SrIrAl4 (Cmcm) by r2SCAN meta-GGA → absorption of a small sphere in water (400 to 700 nm) 19 μm²/μm³, absorption of a small sphere in water (700 to 1350 nm) 4.4 μm²/μm³
Ca2Pt7GaP3 (I-4m2) by r2SCAN meta-GGA → absorption of a small sphere in water (400 to 700 nm) 17 μm²/μm³, absorption of a small sphere in water (700 to 1350 nm) 3.9 μm²/μm³
Zr2Ru5InSi2 (P4/mbm) by r2SCAN meta-GGA → absorption of a small sphere in water (400 to 700 nm) 9.2 μm²/μm³, absorption of a small sphere in water (700 to 1350 nm) 2.9 μm²/μm³
AgGa (P-6m2) by r2SCAN meta-GGA → absorption of a small sphere in water (400 to 700 nm) 8.7 μm²/μm³, absorption of a small sphere in water (700 to 1350 nm) 2.1 μm²/μm³
RhIrPt (P4/nmm, #129) by r2SCAN meta-GGA → absorption of a small sphere in water (400 to 700 nm) 7.6 μm²/μm³, absorption of a small sphere in water (700 to 1350 nm) 1.5 μm²/μm³
Ca3Pd8Cu (R3m) by r2SCAN meta-GGA → absorption of a small sphere in water (400 to 700 nm) 22 μm²/μm³, absorption of a small sphere in water (700 to 1350 nm) 4.9 μm²/μm³
YMgRh (Pnma, #62) by r2SCAN meta-GGA → absorption of a small sphere in water (400 to 700 nm) 16 μm²/μm³, absorption of a small sphere in water (700 to 1350 nm) 5.2 μm²/μm³
Ba₄Bi₃MgO₁₂ (Im-3m, #229) by r2SCAN meta-GGA → absorption of a small sphere in water (400 to 700 nm) 5.8 μm²/μm³, absorption of a small sphere in water (700 to 1350 nm) 3.2 μm²/μm³